Calculated properties

formula  space group  method  result
tetragonal GeSiO4  I41md, No. 109  PET-OMAD-S (machine-learned potential)  unit cell volume 207.1 Å³; number of formula units Z 4
GaTaO2  Pmma  DFT (r2SCAN)  unit cell volume (72 atoms) 1071 Å³
orthorhombic Ta2SrO4  Pbcm, No. 57  hybrid DFT (HSE06)  unit cell volume (Z = 4) 371.0 Å³; volume per atom 13.25 Å³
monoclinic MgNaRbO2  C2/c, No. 15  DFT-PBEsol  unit cell volume (Z = 4) 316.8 Å³